| compound | space group | theory | result |
|---|---|---|---|
| GeSi7C4 | P3m1 | GFN1-xTB (tight binding) | cell volume 172.9 Å³; number of formula units Z 1; volume per atom 14.41 Å³ |
| LaCu₃O₅C | C2/m | r2SCAN+rVV10 | unit cell volume 533.2 Å³; number of atoms in the cell 40 |
| Zn₃Mg₂Te₅ | Imm2 | PET-OMAD-S (machine-learned potential) | cell volume (20 atoms) 600.6 Å³ |
| BiSrNa | F4̄3m | MS2 | cell volume V (Z = 4) 463.9 Å³ |
| HfPb3O8 | Immm | PET-MAD-S 1.6 (machine-learned potential) | unit cell volume 328.2 Å³; number of formula units Z 2 |
| spinel magnesium scandium selenide | Fd3̄m | rev-vdW-DF2 | unit cell volume (56 atoms) 1411 Å³ |
| NaPS₃ | Immm | r2SCAN | unit-cell volume 496.7 Å³; number of formula units Z 4 |
| AlTlO₂ | Fd3̄m | r2SCAN | volume of the unit cell (32 atoms) 511.4 Å³; volume per atom 15.98 Å³ |
| rhombohedral LN | R3c | PET-OMat-S (machine-learned potential) | volume of the unit cell (hexagonal axes) 331.6 Å³; number of atoms in the cell 30 |
| GaInIr₂Ca₄N₂ | I4/mmm | rMS-RPBEl | unit-cell volume 404.2 Å³; number of atoms in the cell 20 |
| Hg₄MgSe₂Te₃ | R3m | HISS | unit cell volume (hexagonal axes) 959.8 Å³; number of atoms in the cell 30 |
| PtSnO₄ | Cmmm | MACE-MPA-0 (machine-learned potential) | unit cell volume 144.5 Å³; number of atoms in the cell 12 |
| α-titanium | P6₃/mmc | r2SCAN | volume of the unit cell 34.60 Å³; number of atoms in the cell 2 |
| Al₅Sr₄Si | Amm2 | PBEsol | cell volume (20 atoms) 562.9 Å³; volume per atom 28.15 Å³ |
| NiSi₃ | P2₁/m | r2SCAN | unit cell volume (8 atoms) 111.8 Å³ |
| ZrHfGe | P4/nmm | PBEsol | conventional cell volume 116.1 Å³; number of atoms in the cell 6; volume per atom 19.35 Å³ |